First-principles data

Calculations on InAsSe in Pnma (temperature: 600, bands: hse06, doping: 19) with Boltzmann transport with scattering in proportion to the density of states (r²SCAN's bands fitted to HSE06's, with spin-orbit coupling) yield a Seebeck coefficient α at 600 K for 10¹⁹ cm⁻³ electron doping with relaxation time τ ∝ 1/DOS of -214 μV K⁻¹ and a Seebeck coefficient α at nh = 10¹⁹ cm⁻³ and T = 600 K with relaxation time τ ∝ 1/DOS of 347 μV K⁻¹.